First-principles data

PET-OMAD-S (machine-learned potential) run on SrMg2AuGa [I4mm] finished: cell volume V (10 atoms) = 233.7 Å³
GGA-PBE run on cubic CuLaO3 finished: cell volume (Z = 1) = 58.15 Å³